Calculated properties

According to r2SCAN+rVV10, a-Pb0.24Ti0.17Te0.59O1.76 (remark: a learned potential made the glass) has a mass per unit volume of 5.945 g cm⁻³, a Young modulus of 41.117 GPa, an average cation coordination number of 4.756, an average bond length d_avg of 2.128 angstrom and a formation energy E_f of -1.554 eV atom⁻¹.
According to r2SCAN meta-GGA, La8Rh3Ir (Cm) (remark: elastically unstable) has a 11 component of the elastic stiffness tensor in Voigt notation of 31.9 GPa, a 12 component of the elastic stiffness tensor in Voigt notation of 27.7 GPa, a 13 component of the elastic stiffness tensor in Voigt notation of 19.3 GPa, a 22 component of the elastic stiffness tensor in Voigt notation of 67.4 GPa, a 23 component of the elastic stiffness tensor in Voigt notation of 23.5 GPa and a 33 component of the elastic stiffness tensor in Voigt notation of 24.9 GPa.
At the r2SCAN meta-GGA level, Eu3Ag2 (P4/mbm) shows a width of the hyperbolic frequency range of 0.00 eV and an average interband dielectric loss factor ε″ over the 800–2500 nm band of 36.
At the r2SCAN meta-GGA level, Hf3 Ni1 Sb2 Ti3 (P-62m, no. 189) shows a normalized volume derivative of the magnetic moment, (V/M)(dM/dV) of 23.2 and a bulk modulus of elasticity of 120 GPa.
According to r2SCAN meta-GGA, Ta2NbW (Fm-3m) has an imaginary part of the interband dielectric function at 0.5 eV of 27, an imaginary part of the interband dielectric function at 0.75 eV of 10, an imaginary part of the interband dielectric function at 1 eV of 7.0, an imaginary part of the interband dielectric function at 1.25 eV of 8.0, an imaginary part of the interband dielectric function at 1.5 eV of 12 and an imaginary part of the interband dielectric function at 2 eV of 13.
According to r2SCAN+SOC, p-type transport in Ag1 Nb1 O7 Se2 (Cmcm, no. 63) (remark: The holes are so heavy that they may hop rather than move in bands, which the calculation assumes) has a S (600 K, doping 1e+18 cm⁻³) of 773 uV/K, a S (600 K, doping 1e+19 cm⁻³) of 574 uV/K, a S (600 K, doping 1e+20 cm⁻³) of 376 uV/K and a S (600 K, doping 1e+21 cm⁻³) of 176 uV/K.
According to r2SCAN meta-GGA, Cr4 Si5 Zr2 (Ibam, no. 72) has a formation energy per atom of -0.5 eV atom⁻¹.
According to r2SCAN+rVV10, Te4 Zr5 (I4/m, no. 87) has a crystal density of 7.12 g cm⁻³, an E_compound − E_competing phases of -7 meV/atom, a cohesive energy per atom of 5.42 eV atom⁻¹ and a D(EF) of 0.62 per eV per atom.
At the r2SCAN meta-GGA level, trigonal Li2ZrF6 shows a static k value of 9.
At the HSE06+D3(BJ) level, As1 Bi1 Se3 (R3m, no. 160) (pressurized to 1 GPa) shows a calculated Eg (direct) of 0.476 eV.
At the mBJ level, Al1 Be4 Co1 (F-43m, no. 216) shows an electron effective mass of 4.00 m_e.
At the r2SCAN+SOC level, NaYS2 (R-3m) shows an energy separation between the VBM and the split-off band of 0.10 eV, a valence-band spin splitting Δv of 0.00 meV, a spin-splitting parameter α of the valence band of 0.00 eV Å, a conduction band spin-splitting energy of 0.00 meV and a CB spin-splitting coefficient α of 0.00 eV Å.